Task: estimate the r2SCAN result for C5 Sc5 U1 (C2/m, No. 12).
Answer: heat of formation -0.6 eV atom⁻¹

Q: What does PBEsol give for Ag1 B1 Ge1 S4 (I4̄, No. 82)?
A: The heat of formation is -0.3 eV atom⁻¹.

Task: estimate the SevenNet-l3i5 (machine-learned potential) result for CoNiGeSi3 (R3m).
Answer: heat of formation -0.4 eV atom⁻¹

Task: estimate the HSE06 result for Li2 S6 Si1 Tl2 (Cc, No. 9).
Answer: heat of formation -0.7 eV atom⁻¹

Q: What does r2SCAN give for Ba1 In1 Ru1 Zn2 (P4/mmm, No. 123)?
A: The heat of formation is -0.2 eV atom⁻¹.

Q: What does r2SCAN+rVV10 give for Cs3 Pu2 Sc1 Te6 (C2/m, No. 12)?
A: The heat of formation is -1.5 eV atom⁻¹.

Task: estimate the WC result for Au2 Cd1 S3 Se1 Si1 (Cm, No. 8) (remark: doubtful: it includes the strain energy of another functional's geometry).
Answer: heat of formation -0.3 eV atom⁻¹

Task: estimate the r2SCAN result for Ag2 O4 P1 (Fddd, No. 70).
Answer: heat of formation -1.3 eV atom⁻¹

Q: What does r2SCAN+U give for Ag6 Mg1 Mo10 O33 (P1, No. 1)?
A: The heat of formation is -1.7 eV atom⁻¹.

Task: estimate the r2SCAN result for Y4BSe2S (I-4m2).
Answer: heat of formation -1.7 eV atom⁻¹

Task: estimate the r2SCAN+rVV10 result for antimony selenide bromide (Pnma, No. 62).
Answer: heat of formation -0.5 eV atom⁻¹

Task: estimate the HSE06 result for BaGa2Si2 (P-3m1) (remark: doubtful: it includes the strain energy of another functional's geometry).
Answer: heat of formation -0.2 eV atom⁻¹

Q: What does SCAN+rVV10 give for N1 O1 Zr4 (I4₁md, No. 109) (remark: doubtful: it includes the strain energy of another functional's geometry)?
A: The heat of formation is -1.7 eV atom⁻¹.

Task: estimate the PET-OMat-S (machine-learned potential) result for Fe3 V1 (I4/mmm, No. 139).
Answer: heat of formation 0.0 eV atom⁻¹

Q: What does HSE06 give for CrB3 (R-3m) (remark: doubtful: it includes the strain energy of another functional's geometry)?
A: The heat of formation is 0.0 eV atom⁻¹.

Q: What does optPBE-vdW give for Au1 Cl1 I1 K1 (R3m, No. 160) (remark: doubtful: it relaxed to a cell whose proportions differ from the given one's by over 8%)?
A: The heat of formation is -1.1 eV atom⁻¹.